First-principles data

r2SCAN+rVV10 run on K2NaInAs2 in Ibam finished: elastic constant (C44) = 10.3 GPa, elastic constant (C55) = 22.5 GPa, elastic constant (C66) = 12.8 GPa
r²SCAN run on tetragonal BaNiRuGe2 in I-4m2 finished: elastic constant (C11) = 142 GPa, elastic constant (C12) = 55.3 GPa, elastic constant (C13) = 52.2 GPa, elastic constant (C33) = 72.7 GPa, elastic constant (C44) = 46.3 GPa, elastic constant (C66) = 60.8 GPa
r²SCAN run on triclinic AgCu2RuF8 in P-1 finished: elastic constant (C24) = -8.2 GPa, elastic constant (C25) = 3.9 GPa, elastic constant (C26) = -12.6 GPa, elastic constant (C34) = 0.9 GPa, elastic constant (C35) = 4.8 GPa, elastic constant (C36) = -18.2 GPa
r2SCAN+rVV10 run on orthorhombic Ca2MgAs2 in Cmc21 finished: elastic constant (C11) = 115 GPa, elastic constant (C12) = 32.4 GPa, elastic constant (C13) = 30.6 GPa, elastic constant (C22) = 87.9 GPa, elastic constant (C23) = 32.2 GPa, elastic constant (C33) = 57.9 GPa